AcLaRb$_{2}$Se$_{4}$ (P2/m, #10); r2SCAN+rVV10; electron occupation of the 5f subshell per actinium atom: 0.5; actinium 5f band centre (filled states only, valence band top at zero): -1.84 eV; electron occupation of the 4p subshell per selenium atom: 4.9; selenium 4p band centre (filled states only, valence band top at zero): -0.94 eV
NbAl$_{3}$Ca$_{3}$Si$_{2}$O$_{14}$ (P321, #150); HSE06 with spin-orbit coupling where it matters, at 300 K; m*$_{DOS}$,e (HSE06): 7.26 m₀
ZnCu$_{2}$GeTe$_{4}$ (I$\bar{4}$2m, #121); r2SCAN+rVV10; bulk elastic modulus: 57 GPa
Ir$_{2}$Zr$_{5}$ (C2/c, #15); r²SCAN; first-neighbor distance r(Zr–Ir): 2.65 angstrom
Ca4Se3S (P4/mmm), at 600 K; r2SCAN+rVV10; cubic anharmonicity of the forces at classical thermal amplitudes as a percentage of the harmonic term: 24; 4ph percentage of the scattering rate of heat-carrying modes: 16; 100 × κ$_{C}$/(κ$_{P}$ + κ$_{C}$): 4
SnAlAg$_{2}$Co$_{4}$ (P4/mmm, #123), 1 + 1 superlattice; PBEsol+SOC; average DOS within approximately ±0.4 eV of the Fermi level: 0.990 states/eV per atom; max. atomic spin moment m$_{s}$: 0.990 μB; maximum absolute local orbital moment: 0.063 μB
half-Heusler NbRuSb (F-43m); r²SCAN; wavenumber of the most intense Raman band: 187 cm^-1; integrated intensity of the strongest Raman line as a percentage of the total: 79; absolute Raman efficiency of the dominant peak: 10000 ×10⁻⁹ per cm per sr; total Raman scattering efficiency: 13000 ×10⁻⁹ per cm per sr; average electronic dielectric constant: 20.12
NH4NaSO4·2H2O (P212121); r2SCAN+rVV10; V$_{zz}$(Na): 0.65 ×10²¹ V/m²; η of the EFG at Na: 0.81; abs(C$_{Q}$) for Na: 1.64 MHz; highest ν$_{NQR}$(Na): 0.903 MHz; V$_{zz}$(N): 0.132 ×10²¹ V/m²; η of the EFG at N: 0.81